Task: estimate the r²SCAN result for Cu<sub>3</sub>PS<sub>4</sub> (copper thiophosphate) (space group I-42m).
Answer: conduction-band effective mass 0.59 mₑ